According to r2SCAN, orthorhombic CsMoO6As (space group Fddd) (temperature: 300) has a lattice thermal conductivity in its best direction at 300 K by the Boltzmann equation in r2SCAN of 1.09 W/(m K), a mean lattice thermal conductivity with one isotope of each element at 300 K by the Boltzmann equation in r2SCAN of 0.93 W/(m K), a share of the heat-carrying phonons' scattering that is by four-phonon collisions at 300 K by the Boltzmann equation in r2SCAN of 36 % and a free path beyond which half of the heat is carried at 300 K by the Boltzmann equation in r2SCAN of 3.9 nm.